{"formula": "LiGa3O2F6", "sg": "P-3m1", "xc": "r2SCAN", "unit cell volume [Å³]": 131.6, "number of atoms in the cell": 12}
{"formula": "Ca8RhBi2 intermetallic", "sg": "C2/m", "xc": "r2SCAN", "unit cell volume (Z = 2) [Å³]": 710.2, "volume per atom [Å³]": 32.28}
{"formula": "K3BO3", "sg": "P63/m", "xc": "MACE-MPA-0+D3(BJ) (machine-learned potential)", "unit cell volume [Å³]": 328.0, "number of atoms in the cell": 14}
{"formula": "NiPt12Cu6 intermetallic", "sg": "R-3", "xc": "r2SCAN", "unit cell volume (hexagonal axes, Z = 3) [Å³]": 798.0}
{"formula": "Ti4Ru3Cu3 intermetallic", "sg": "R-3m", "xc": "r2SCAN", "unit cell volume (hexagonal axes) [Å³]": 435.9, "number of atoms in the cell": 30}
{"formula": "Ba3InS4Cl", "sg": "I4/mcm", "xc": "HSEsol", "unit cell volume [Å³]": 980.6, "number of atoms in the cell": 36}
{"formula": "AgPbF", "sg": "F-43m", "xc": "r2SCAN", "unit cell volume [Å³]": 247.1, "number of atoms in the cell": 12}
{"formula": "SrCaDySbO6", "sg": "F-43m", "xc": "MACE-MPA-0 (machine-learned potential)", "unit cell volume [Å³]": 582.6, "number of atoms in the cell": 40}
{"formula": "Fe3Sn intermetallic", "sg": "Fm-3m", "xc": "PBEsol", "unit cell volume (Z = 4) [Å³]": 207.5}
{"formula": "Co2Ni2AsP", "sg": "Imma", "xc": "r²SCAN+rVV10", "unit cell volume [Å³]": 275.3, "number of atoms in the cell": 24}
{"formula": "Ti3PdAl2 intermetallic", "sg": "Cmmm", "xc": "r2SCAN", "unit cell volume [Å³]": 191.3, "number of formula units Z": 2, "volume per atom [Å³]": 15.94}
{"formula": "Zn5Se4Te", "sg": "I-4m2", "xc": "PBE", "unit cell volume [Å³]": 494.7, "number of formula units Z": 2}
{"formula": "La3Al intermetallic", "sg": "Pm-3m", "xc": "LDA", "unit cell volume (4 atoms) [Å³]": 117.3}
{"formula": "K2OsZnC6N6", "sg": "Fm-3m", "xc": "HSE06", "unit cell volume [Å³]": 1202, "number of atoms in the cell": 64}
{"formula": "Heusler Co2TiAl", "xc": "rev-vdW-DF2", "unit cell volume (16 atoms) [Å³]": 194.7}
{"formula": "Ni5SiSeS", "sg": "Cmcm", "xc": "r²SCAN+D3(BJ)", "unit cell volume (Z = 4) [Å³]": 426.3}